First-principles data

compound; symmetry; theory; conventional cell volume (24 atoms) [Å³]
RbO4Cl; F-43m, no. 216; DFT (LDA); 395.4